Hf$_2$ReAg (P4/mmm) by r2SCAN meta-GGA -> net magnetic moment 0.00 μB/formula unit
VCr$_3$S$_6$ (R$\bar{3}$) by HSE06 hybrid DFT (remark: not the ground state) -> net magnetic moment 11.0 μB/formula unit